Crystal; Space group; Method; Volume [Å³/atom]
Ba2 Fe1 O6 Ru1; I4/mmm, tetragonal; r2SCAN+U; 13.0
TiMoSi; I41md; r²SCAN; 16.2
Ba2CuScO4; P4/mmm; r²SCAN; 17.0
Au2 Be2 Cr3 O12; C2, monoclinic; GGA-PBE; 17.4